| Formula | Space group | Method | Result |
|---|---|---|---|
| WTeSO9 | No. 156 | PET-MAD-S 1.6 (machine-learned potential) | unit cell volume 141.6 Å³; number of atoms in the cell 12; volume per atom 11.80 Å³ |
| Pb2HfNbO6 | No. 123 | r²SCAN | volume of the conventional unit cell 137.5 Å³; number of atoms in the cell 10; volume per atom 13.75 Å³ |
| Ag2Cu5 | No. 166 | MACE-MPA-0 (machine-learned potential) | conventional cell volume (hexagonal axes, 21 atoms) 293.2 Å³ |
| ordered GeHf0.5Ti0.5O3 | No. 123 | CHGNet 0.3.0 (machine-learned potential) | cell volume (10 atoms) 127.3 Å³ |
| Co3Ni2 | No. 166 | r²SCAN | unit cell volume (hexagonal axes) 159.8 Å³; number of formula units Z 3 |
| ordered MgSiAs0.5P1.5 | No. 5 | r²SCAN | volume of the conventional unit cell (16 atoms) 343.2 Å³; volume per atom 21.45 Å³ |
| Ba8As5F | I-4 | r2SCAN+rVV10 | volume of the conventional unit cell 949.5 Å³; number of atoms in the cell 28 |
| KReO4 | No. 12 | r²SCAN | cell volume 409.4 Å³; number of formula units Z 4 |
| PdAu4Ag4 | No. 139 | MACE-MPA-0 (machine-learned potential) | unit cell volume 317.1 Å³; number of atoms in the cell 18 |
| YAB (YAl3B4O12) | R32 | HSE06 | volume of the conventional unit cell (hexagonal axes, Z = 3) 538.5 Å³ |
| RuPd | No. 123 | r²SCAN | unit cell volume (Z = 1) 28.41 Å³ |
| C14H15ClO2 | No. 4 | r2SCAN+rVV10 | unit-cell volume (Z = 2) 581.1 Å³ |
| Sc5GaP6 | No. 123 | PET-OMAD-S (machine-learned potential) | unit cell volume 216.0 Å³; number of atoms in the cell 12; volume per atom 18.00 Å³ |
| ordered Rb0.5Na0.5AgSeTe2 | No. 5 | PBEsol | cell volume (20 atoms) 603.4 Å³ |
| YScO3 | No. 194 | PBEsol | unit cell volume (10 atoms) 132.9 Å³ |
| ordered Ta0.25Nb0.75N | No. 187 | r²SCAN | conventional cell volume (8 atoms) 86.72 Å³ |